Computed values

Calculations on ZrMoBN in Cmcm with DFT (r2SCAN) yield a net magnetic moment of 0.00 μB/formula unit.
Calculations on YCuGe2 in Cmcm with DFT (r2SCAN) yield a net magnetic moment of 0.00 μB/formula unit.
With r2SCAN+U+rVV10, we obtain for Cr1 Ni1 O4 in #148 a net magnetic moment of 0.00 μB/formula unit.
With DFT-PBE, we obtain for Cu3Au-type Ni3Pt a net magnetic moment of 2.33 μB/formula unit.
Calculations on Ga1 Hg5 O1 P2 in #2 with r2SCAN+rVV10 yield a net magnetic moment of 0.00 μB/formula unit.
Calculations on Ba1 Ca1 Mn1 O4 in #107 with HISS yield a net magnetic moment of 0.00 μB/formula unit.
Calculations on Al2 S1 Si1 in #122 with hybrid DFT (HSE06) yield a net magnetic moment of 0.00 μB/formula unit.
With DFT (r2SCAN), we obtain for Bi2 Ni1 Sm5 in #140 (remark: 4f moments left out; the magnetic order is undecided) a net magnetic moment of 1.14 μB/formula unit.
Calculations on Ag1 La1 Pb1 in #186 with DFT (r2SCAN) yield a net magnetic moment of 0.00 μB/formula unit.
With r2SCAN+rVV10, we obtain for Ba2 Sb2 Zn1 in #72 a net magnetic moment of 0.00 μB/formula unit.
With DFT (r2SCAN), we obtain for Co1 Fe2 Mn1 in #160 (remark: another spin order may be lower) a net magnetic moment of 10.03 μB/formula unit.
With DFT (r2SCAN), we obtain for Zr2Si3Sb in Cmcm a net magnetic moment of 0.00 μB/formula unit.